compound	space group	method	result
TaCrPt6	P4/mmm	r2SCAN	E above hull 0.0 meV per atom; E_coh 6.26 eV atom⁻¹; DOS at EF 0.62 per eV per atom; unenhanced Sommerfeld coefficient γ 11.60 mJ/(mol K²); calculated density 19.03 g/cm^3; E_form (SOC) -0.554 eV atom⁻¹
RbCoCl3	P63/mmc	r2SCAN+U+rVV10	constant-volume heat capacity (Cv, 50 K) 48.5 J/(mol K); constant-volume heat capacity (Cv, 100 K) 87.0 J/(mol K); constant-volume heat capacity (Cv, 200 K) 112.5 J/(mol K); constant-volume heat capacity (Cv, 298 K) 119.0 J/(mol K); constant-volume heat capacity (Cv, 600 K) 123.0 J/(mol K); constant-volume heat capacity (Cv, 1000 K) 124.0 J/(mol K)